According to r2SCAN, AgCu₄Sr₂Ge₃ in P-4m2, no. 115 has a principal component of the electric field gradient at the strontium site of 1.23 ×10²¹ V/m², an EFG asymmetry (Sr) of 0.98, a Sr NQCC (absolute value) of 9.05 MHz, a Sr NQR frequency ν_NQR (highest line) of 1.38 MHz, a principal component of the electric field gradient at the silver site of 9.52 ×10²¹ V/m² and an EFG asymmetry (Ag) of 0.00.
According to r2SCAN, Co₃WZr₂ in R-3m, no. 166 has a principal component of the electric field gradient at the cobalt site of -1.64 ×10²¹ V/m², an EFG asymmetry (Co) of 0.40, a Co NQCC (absolute value) of 16.6 MHz and a Co NQR frequency ν_NQR (highest line) of 3.50 MHz.
At the r2SCAN+rVV10 level, LaPS₄ in P2₁/m, no. 11 shows a principal component of the electric field gradient at the lanthanum site of -9.52 ×10²¹ V/m², an EFG asymmetry (La) of 0.56, a La NQCC (absolute value) of 47.4 MHz, a La NQR frequency ν_NQR (highest line) of 9.83 MHz, a principal component of the electric field gradient at the phosphorus site of -0.91 ×10²¹ V/m² and an EFG asymmetry (P) of 0.47.
According to r2SCAN, Ga₆HfY in P4/mmm, no. 123 has a principal component of the electric field gradient at the yttrium site of 2.86 ×10²¹ V/m², an EFG asymmetry (Y) of 0.00, a principal component of the electric field gradient at the hafnium site of -7.61 ×10²¹ V/m², an EFG asymmetry (Hf) of 0.00, a Hf NQCC (absolute value) of 620 MHz and a Hf NQR frequency ν_NQR (highest line) of 133 MHz.
According to r2SCAN+rVV10, In₂MgS₄ in I-42m, no. 121 has a principal component of the electric field gradient at the magnesium site of -0.098 ×10²¹ V/m², an EFG asymmetry (Mg) of 0.00, a Mg NQCC (absolute value) of 0.469 MHz, a Mg NQR frequency ν_NQR (highest line) of 0.141 MHz, a principal component of the electric field gradient at the indium site of -0.51 ×10²¹ V/m² and an EFG asymmetry (In) of 0.00.
At the r2SCAN+rVV10 level, C₁₂H₂AgBr₂N₄ in P-1, no. 2 shows a principal component of the electric field gradient at the silver site of -13.5 ×10²¹ V/m² and an EFG asymmetry (Ag) of 0.33.
According to r2SCAN, AlPt₆V in P4/mmm, no. 123 has a principal component of the electric field gradient at the vanadium site of -2.60 ×10²¹ V/m², an EFG asymmetry (V) of 0.00, a V NQCC (absolute value) of 3.27 MHz, a V NQR frequency ν_NQR (highest line) of 0.701 MHz and a principal component of the electric field gradient at the aluminum site of -0.01 ×10²¹ V/m².
According to r2SCAN+rVV10, MnK₂GeTe₄ in I-42m, no. 121 has a principal component of the electric field gradient at the potassium site of 1.83 ×10²¹ V/m², an EFG asymmetry (K) of 0.25, a K NQCC (absolute value) of 2.66 MHz, a K NQR frequency ν_NQR (highest line) of 1.35 MHz, a principal component of the electric field gradient at the manganese site of -1.79 ×10²¹ V/m² and an EFG asymmetry (Mn) of 0.00.
According to r2SCAN, AlZnCa in Imm2, no. 44 has a principal component of the electric field gradient at the zinc site of 6.96 ×10²¹ V/m², an EFG asymmetry (Zn) of 0.12, a Zn NQCC (absolute value) of 20.5 MHz, a Zn NQR frequency ν_NQR (highest line) of 6.14 MHz, a principal component of the electric field gradient at the aluminum site of 1.42 ×10²¹ V/m² and an EFG asymmetry (Al) of 0.07.
According to r2SCAN, In₂Pt₆B in Fm-3m, no. 225 has a principal component of the electric field gradient at the indium site of 0.00 ×10²¹ V/m² and a principal component of the electric field gradient at the boron site of 0.00 ×10²¹ V/m².
At the r2SCAN+rVV10 level, SnMg₂Cs₂Te₄ in C2/m, no. 12 shows a principal component of the electric field gradient at the cesium site of -3.83 ×10²¹ V/m², an EFG asymmetry (Cs) of 0.26, a Cs NQCC (absolute value) of 0.318 MHz, a Cs NQR frequency ν_NQR (highest line) of 0.068 MHz, a principal component of the electric field gradient at the magnesium site of -0.94 ×10²¹ V/m² and an EFG asymmetry (Mg) of 0.62.
At the r2SCAN level, YGdO₂Se in P3m1, no. 156 shows a principal component of the electric field gradient at the gadolinium site of -0.65 ×10²¹ V/m², an EFG asymmetry (Gd) of 0.01, a Gd NQCC (absolute value) of 20.1 MHz, a Gd NQR frequency ν_NQR (highest line) of 10.0 MHz, a principal component of the electric field gradient at the yttrium site of -0.26 ×10²¹ V/m² and an EFG asymmetry (Y) of 0.00.
According to r2SCAN, Rh₂HfY in P4/mmm, no. 123 has a principal component of the electric field gradient at the yttrium site of -5.69 ×10²¹ V/m², an EFG asymmetry (Y) of 0.00, a principal component of the electric field gradient at the hafnium site of 0.85 ×10²¹ V/m², an EFG asymmetry (Hf) of 0.00, a Hf NQCC (absolute value) of 69.3 MHz and a Hf NQR frequency ν_NQR (highest line) of 14.8 MHz.
At the r2SCAN+rVV10 level, SnY₃K₃S₈ in R-3m, no. 166 shows a principal component of the electric field gradient at the tin site of -0.75 ×10²¹ V/m² and an EFG asymmetry (Sn) of 0.00.
According to r2SCAN+rVV10, NbS₂ in Cmcm, no. 63 has a principal component of the electric field gradient at the niobium site of -7.88 ×10²¹ V/m², an EFG asymmetry (Nb) of 0.10, a Nb NQCC (absolute value) of 61.0 MHz, a Nb NQR frequency ν_NQR (highest line) of 10.2 MHz, a principal component of the electric field gradient at the sulfur site of -3.60 ×10²¹ V/m² and an EFG asymmetry (S) of 0.02.
At the r2SCAN level, ZnBa₃Si₂ in P2₁/c, no. 14 shows a principal component of the electric field gradient at the zinc site of -13.5 ×10²¹ V/m², an EFG asymmetry (Zn) of 0.07, a Zn NQCC (absolute value) of 39.7 MHz and a Zn NQR frequency ν_NQR (highest line) of 11.9 MHz.